First-principles data

According to hybrid DFT (HSE06), tetragonal ordered TiFeIrAl0.5Ga0.5 (P-4m2) ((1+1) SL) has a formation energy of -0.71 eV per atom. According to r2SCAN+rVV10, monoclinic Y6GaTe3S2 (C2/m) has a formation energy of -1.72 eV per atom. According to DFT (r2SCAN), PaPu6O12 (R-3) has a formation energy of -3.61 eV per atom. At the DFT (r2SCAN) level, tetragonal Sr3La2Al2O7(O2)2 (I4/mmm) shows a formation energy of -3.01 eV per atom. According to DFT-LDA, orthorhombic NbRu2CN2 (Amm2) (remark: doubtful: it includes the strain energy of another functional's geometry) has a formation energy of -0.35 eV per atom. According to DFT (r2SCAN), orthorhombic Ba3MgSi2 (Ibam) has a formation energy of -0.39 eV per atom. According to DFT (r2SCAN), monoclinic Ca2(O2)F2 (C2/m) has a formation energy of -3.20 eV per atom. At the DFT (r2SCAN) level, orthorhombic CaMgAl (Imma) shows a formation energy of -0.21 eV per atom. According to hybrid DFT (HSE06), Tl2PbI3Cl (Cm) has a formation energy of -0.88 eV per atom. At the r2SCAN+rVV10 level, hexagonal ordered RbZnSb0.5As0.5 (P-6m2) shows a formation energy of -0.50 eV per atom. According to DFT (r2SCAN), cubic MgRhPdSn (F-43m) has a formation energy of -0.62 eV per atom. At the hybrid DFT (HSE06) level, tetragonal Sr2OPo (P4/nmm) shows a formation energy of -2.24 eV per atom. According to DFT (r2SCAN), orthorhombic Ca3(BO3)2 (calcium orthoborate) (Pnnm) has a formation energy of -3.12 eV per atom. In the lab, Ca3(BO3)2 (R-3c) shows a formation enthalpy of -3420 kJ/mol, or -3.222 eV/atom (298 K). At the r2SCAN+U level, a randomly substituted solid solution of LaTi0.75Rh0.25O3 (Pnma) shows a formation energy of -3.32 eV per atom. At the MACE-MPA-0 (machine-learned potential) level, tetragonal Ag2PbSiO4 (I-4) shows a formation energy of -1.39 eV per atom. At the DFT (r2SCAN) level, tetragonal BaAc2ZnO5 (I4/mcm) shows a formation energy of -3.01 eV per atom. At the hybrid DFT (HSE06) level, orthorhombic IrB2 (iridium diboride) (Pmmn) shows a formation energy of -0.16 eV per atom. At the r2SCAN+U level, TaNbVO6 (P-31c) shows a formation energy of -2.91 eV per atom. At the r2SCAN+U level, a randomly substituted solid solution of LuV0.125Ni0.875O3 (Pnma) shows a formation energy of -2.62 eV per atom. At the DFT (r2SCAN) level, tetragonal Mg4P2O (I4/mmm) shows a formation energy of -1.34 eV per atom. At the DFT (r2SCAN) level, rhombohedral Th2Co17 (R-3m) shows a formation energy of -0.06 eV per atom. According to hybrid DFT (HSE06), monoclinic ordered In0.75Al0.25N (Pm) has a formation energy of -0.27 eV per atom. According to MACE-MPA-0 (machine-learned potential), monoclinic InScGe2O7 (C2) (33% unlike-species pairs, C2 ordering) has a formation energy of -2.24 eV per atom. At the DFT-LDA level, Au2AgZn (Pm) (remark: doubtful: it includes the strain energy of another functional's geometry) shows a formation energy of -0.10 eV per atom. According to DFT (PBEsol), BaPb2Sc4O9 (R-3m) has a formation energy of -2.89 eV per atom. According to hybrid DFT (HSE06), triclinic Na2MgZrSeS3 (P1) has a formation energy of -1.55 eV per atom. At the r2SCAN+rVV10 level, orthorhombic Ba2MgS3 (Pnma) shows a formation energy of -2.19 eV per atom. According to rev-vdW-DF2, CdSbO2Cl (P21/m) (remark: doubtful: it includes the strain energy of another functional's geometry) has a formation energy of -1.40 eV per atom. According to DFT (r2SCAN), tetragonal Ag2ZnO4 (I4_1/a) has a formation energy of -0.45 eV per atom. According to DFT (r2SCAN), hexagonal Sr2Pd3Ga (P6_3/mmc) has a formation energy of -0.66 eV per atom. According to DFT (r2SCAN), monoclinic SrAlTaO5 (C2/c) has a formation energy of -3.32 eV per atom. At the DFT (r2SCAN) level, ZrPdAg (P4/nmm) shows a formation energy of -0.40 eV per atom.